We ran r²SCAN+rVV10 on Ni2Ag3 in No. 166 and found that its unit cell volume (hexagonal axes, 15 atoms) is 216.1 Å³.